{"formula": "Rh8InSb2 (rhodium indium antimonide)", "sg": "Immm", "xc": "r²SCAN", "energy above hull [meV/atom]": 82, "cohesive energy [eV/atom]": 4.85, "states at Fermi level [per eV per atom]": 0.73, "unenhanced Sommerfeld coefficient [mJ/(mol K²)]": 19.0, "density [g/cm³]": 11.12, "formation energy with spin-orbit coupling [eV/atom]": -0.213}
{"formula": "GdIr4B4", "sg": "P42/n", "xc": "r²SCAN", "energy above hull [meV/atom]": 0.0, "cohesive energy [eV/atom]": 6.98, "states at Fermi level [per eV per atom]": 0.23, "unenhanced Sommerfeld coefficient [mJ/(mol K²)]": 4.77, "density [g/cm³]": 13.99, "formation energy with spin-orbit coupling [eV/atom]": -0.602}
{"formula": "Ag-Zn-Ga compound Ag5Zn5Ga2", "sg": "C2/m", "xc": "r²SCAN", "energy above hull [meV/atom]": 55, "cohesive energy [eV/atom]": 2.27, "states at Fermi level [per eV per atom]": 0.24, "unenhanced Sommerfeld coefficient [mJ/(mol K²)]": 6.6, "density [g/cm³]": 8.85}
{"formula": "Ti-Nb-Co compound Ti2NbCo9", "sg": "R-3m", "xc": "r²SCAN", "energy above hull [meV/atom]": 83, "cohesive energy [eV/atom]": 4.94, "states at Fermi level [per eV per atom]": 1.09, "unenhanced Sommerfeld coefficient [mJ/(mol K²)]": 30.7, "density [g/cm³]": 8.09}
{"formula": "La-Cu-Al compound La3Cu3Al", "sg": "Cmcm", "xc": "r²SCAN", "energy above hull [meV/atom]": 2, "cohesive energy [eV/atom]": 4.13, "states at Fermi level [per eV per atom]": 0.83, "unenhanced Sommerfeld coefficient [mJ/(mol K²)]": 13.72, "density [g/cm³]": 6.52}
{"formula": "TiNb2Te4Se2", "sg": "R3m", "xc": "r2SCAN+rVV10", "energy above hull [meV/atom]": 78, "cohesive energy [eV/atom]": 4.50, "states at Fermi level [per eV per atom]": 0.44, "unenhanced Sommerfeld coefficient [mJ/(mol K²)]": 9.45, "density [g/cm³]": 6.46, "formation energy with spin-orbit coupling [eV/atom]": -0.734}
{"formula": "Nb5Cr", "sg": "Cmmm", "xc": "r²SCAN", "energy above hull [meV/atom]": 90, "cohesive energy [eV/atom]": 5.85, "states at Fermi level [per eV per atom]": 1.08, "unenhanced Sommerfeld coefficient [mJ/(mol K²)]": 15.30, "density [g/cm³]": 8.29}
{"formula": "Ca2Ir3ZnSi4 (calcium iridium zinc silicide)", "sg": "P-4m2", "xc": "r²SCAN", "energy above hull [meV/atom]": 94, "cohesive energy [eV/atom]": 5.33, "states at Fermi level [per eV per atom]": 0.49, "unenhanced Sommerfeld coefficient [mJ/(mol K²)]": 11.6, "density [g/cm³]": 8.20, "formation energy with spin-orbit coupling [eV/atom]": -0.759}
{"formula": "Mn3RuPt12", "sg": "P4/mmm", "xc": "r²SCAN", "energy above hull [meV/atom]": 19, "cohesive energy [eV/atom]": 5.64, "states at Fermi level [per eV per atom]": 0.72, "unenhanced Sommerfeld coefficient [mJ/(mol K²)]": 27.2, "density [g/cm³]": 17.99, "formation energy with spin-orbit coupling [eV/atom]": -0.358}
{"formula": "MgPt3In5", "sg": "C2/c", "xc": "r²SCAN", "energy above hull [meV/atom]": 0.0, "cohesive energy [eV/atom]": 4.06, "states at Fermi level [per eV per atom]": 0.42, "unenhanced Sommerfeld coefficient [mJ/(mol K²)]": 9.00, "density [g/cm³]": 10.09, "formation energy with spin-orbit coupling [eV/atom]": -0.621}
{"formula": "La-Ag-Au compound La6Ag3Au", "sg": "P21/m", "xc": "r²SCAN", "energy above hull [meV/atom]": 27, "cohesive energy [eV/atom]": 3.89, "states at Fermi level [per eV per atom]": 0.88, "unenhanced Sommerfeld coefficient [mJ/(mol K²)]": 20.7, "density [g/cm³]": 7.55, "formation energy with spin-orbit coupling [eV/atom]": -0.333}
{"formula": "Sc6As3SeS2", "sg": "C2/m", "xc": "r²SCAN", "energy above hull [meV/atom]": 12, "cohesive energy [eV/atom]": 5.26, "states at Fermi level [per eV per atom]": 0.38, "unenhanced Sommerfeld coefficient [mJ/(mol K²)]": 10.8, "density [g/cm³]": 4.50}
{"formula": "Ti-Cr-Ir-Al compound TiCrIrAl", "sg": "F-43m", "xc": "r²SCAN", "energy above hull [meV/atom]": 38, "cohesive energy [eV/atom]": 5.41, "states at Fermi level [per eV per atom]": 0.69, "unenhanced Sommerfeld coefficient [mJ/(mol K²)]": 6.48, "density [g/cm³]": 9.42, "formation energy with spin-orbit coupling [eV/atom]": -0.684}
{"formula": "Ca2IrGe2 (calcium iridium germanide)", "sg": "C2/m", "xc": "r²SCAN", "energy above hull [meV/atom]": 0.0, "cohesive energy [eV/atom]": 4.57, "states at Fermi level [per eV per atom]": 0.35, "unenhanced Sommerfeld coefficient [mJ/(mol K²)]": 4.10, "density [g/cm³]": 6.47, "formation energy with spin-orbit coupling [eV/atom]": -0.750}
{"formula": "Pt2NiGe", "sg": "I4/mcm", "xc": "r²SCAN", "energy above hull [meV/atom]": 54, "cohesive energy [eV/atom]": 5.25, "states at Fermi level [per eV per atom]": 0.20, "unenhanced Sommerfeld coefficient [mJ/(mol K²)]": 1.92, "density [g/cm³]": 15.51, "formation energy with spin-orbit coupling [eV/atom]": -0.256}
{"formula": "Mg-Zr-Pd compound MgZrPd6", "sg": "P4/mmm", "xc": "r²SCAN", "energy above hull [meV/atom]": 0.0, "cohesive energy [eV/atom]": 4.68, "states at Fermi level [per eV per atom]": 0.65, "unenhanced Sommerfeld coefficient [mJ/(mol K²)]": 12.16, "density [g/cm³]": 10.02}